Computed values

MgPSeS2 in C2/m, No. 12, electron carriers by HSE06+SOC => thermoelectric power (TEP) at 900 K with doping of 1e+18 per cubic centimetre -689 uV/K, thermoelectric power (TEP) at 900 K with doping of 1e+19 per cubic centimetre -491 uV/K, thermoelectric power (TEP) at 900 K with doping of 1e+20 per cubic centimetre -296 uV/K, thermoelectric power (TEP) at 900 K with doping of 1e+21 per cubic centimetre -124 uV/K